crystal	symmetry	functional	net magnetic moment [μB per formula unit]
Cr16Bi2PbAg4SrO56	I4	r²SCAN	0.00